Calculated properties

r²SCAN+rVV10 gives elpasolite K2LiAlF6 an energy of formation of -3.54 eV/atom.
r²SCAN+U gives Cu3CoO6 [R-3] an energy of formation of -0.71 eV/atom.
r²SCAN+rVV10 gives BPS3 [P2_13] an energy of formation of -0.31 eV/atom.
PBE gives Mn3Fe3GeP2 [P-62m] an energy of formation of -0.37 eV/atom.
r²SCAN+rVV10 gives ZrNb6C [I4/mmm] an energy of formation of -0.22 eV/atom.
PBE predicts that YAuSi [P63/mmc] has an energy of formation of -0.85 eV/atom.
r2SCAN gives CuTiS2 [P-3m1] an energy of formation of -1.07 eV/atom.
r²SCAN+rVV10 predicts that NdYSbTe3 [Pmm2] has an energy of formation of -1.40 eV/atom.
PBEsol predicts that NbTi3Si8 [Pmm2] has an energy of formation of -0.63 eV/atom.
r²SCAN+rVV10 gives Sr3Ru(CN)4 [P1] an energy of formation of -0.62 eV/atom.
LDA predicts that half-Heusler LuNiSb [F-43m] has an energy of formation of -0.95 eV/atom.
r²SCAN+rVV10 gives Rb3Lu2Br9 [P-3m1] an energy of formation of -2.05 eV/atom.
r²SCAN+rVV10 gives Hf3PdPt2Sn3 [P3m1] an energy of formation of -0.98 eV/atom.
r2SCAN predicts that TiTaCo4Al2 [R-3m] has an energy of formation of -0.55 eV/atom.
r2SCAN gives RbNaO [P4/nmm] an energy of formation of -1.21 eV/atom.
r2SCAN predicts that WNiSi [P3m1] has an energy of formation of -0.05 eV/atom.
r²SCAN+U gives UV2O6 [P-31m] an energy of formation of -2.83 eV/atom.
PBE gives SnSi4Ge4C [Cm] an energy of formation of 0.20 eV/atom.
PBE predicts that Hg3Se2Cl2 [I213] has an energy of formation of -0.47 eV/atom.
r2SCAN predicts that UTiO5 [C2/c] has an energy of formation of -3.29 eV/atom.
r2SCAN gives Zr3Nb2Ge3 [P63/mcm] an energy of formation of -0.80 eV/atom.
PBE gives Co5O8 [F-43m] an energy of formation of -0.98 eV/atom.
PBEsol gives ordered Hf0.25Ti0.75C [Pm-3m] an energy of formation of -0.89 eV/atom.
r²SCAN+rVV10 gives U2AsP [R-3m] an energy of formation of -1.21 eV/atom.
r2SCAN gives TbMgNiH4 [P2_13] an energy of formation of -0.41 eV/atom.
r²SCAN+rVV10 predicts that MnTaTe4 [P-3m1] has an energy of formation of -0.38 eV/atom.
r²SCAN+U predicts that Cs3Co2O5Br [P3m1] has an energy of formation of -1.34 eV/atom.
LDA predicts that TaNbMoC2 [R3m] has an energy of formation of -0.51 eV/atom.
r2SCAN predicts that MgIn2Se4 [Fd-3m] has an energy of formation of -0.91 eV/atom.
r²SCAN+U+rVV10 gives Fe2O3 [C2/m] an energy of formation of -1.66 eV/atom. As measured, Fe2O3 (R-3c) has a formation enthalpy of -1.708 eV/atom.
r2SCAN gives Ba9Pd [P2_1/m] an energy of formation of -0.12 eV/atom.
r2SCAN predicts that CsHfF5 [P4/mmm] has an energy of formation of -3.80 eV/atom.